Computed values

A defect pair of a lanthanum atom occupying a hafnium lattice site and a tin atom occupying a hafnium lattice site in monoclinic HfO2 was studied in HSE06 hybrid DFT (remark: shallow levels aren't counted), where its highest charge state in which the defect is stable equals 2 e and its min. stable charge state equals -3 e.